DFT results

We ran r²SCAN on magnesium pyrosulfate (MgS2O7) (space group P-1) and found that its phonon entropy S_ph(50 K) is 13 J/(mol K), its phonon entropy S_ph(100 K) is 44 J/(mol K), its phonon entropy S_ph(200 K) is 106 J/(mol K), its phonon entropy S_ph(298 K) is 161 J/(mol K), its phonon entropy S_ph(600 K) is 290 J/(mol K) and its phonon entropy S_ph(1000 K) is 403 J/(mol K).